Calculated properties

Ca5Ga2N4 in Cmce, at 300 K
functional: r2SCAN meta-GGA
remark: metallic, and in good metals electrons carry most of the heat; the lattice part leaves out scattering by electrons, so may be too high
lattice thermal conductivity (a): 5.1 W/(m K)
lattice thermal conductivity (b): 5.5 W/(m K)
lattice thermal conductivity (c): 4.1 W/(m K)

Cd2Mg3S3Se2 in Imm2, -0.8% biaxial strain in the (010) plane
functional: DFT (PBEsol)
mean electron mass: 0.18 m_e

Nb2CrIr9 in P4/mmm
functional: r2SCAN meta-GGA
sizes of spin moments (with spin-orbit coupling, Cr): 2.44 μB
net spin moment (with spin-orbit coupling): 1.57 μB per formula unit

inverse perovskite Ti3InN, neutral missing indium atom (v_In), In-rich
functional: r2SCAN meta-GGA
unrelaxed formation energy: 3.18 eV

wurtzite AlSb, -0.75% biaxial strain in the (0001) plane
functional: r2SCAN meta-GGA
strain normal to the (0001) plane: 0.326 %

Ti6PtAu in Pm-3, neutral missing gold atom (v_Au), 32-atom cell
functional: r2SCAN meta-GGA
mean outward shift of the defect site's first shell of neighbours: 0.029 Å
largest shift of a host atom: 0.031 Å

ordered Mg0.5Hg0.5Se in P-4m2, lithium-on-magnesium substitution (Li_Mg)
functional: HSE06 hybrid DFT
transition level above valence band (+1/-1): 0.42 eV
transition level below conduction band (+1/-1): 1.09 eV

Cs3FeO3 in P21/c
functional: r2SCAN+U
elastic constant (C11): 41.4 GPa
elastic constant (C12): 17.5 GPa
elastic constant (C13): 23.8 GPa
elastic constant (C22): 48.6 GPa
elastic constant (C23): 20.4 GPa
elastic constant (C33): 46.4 GPa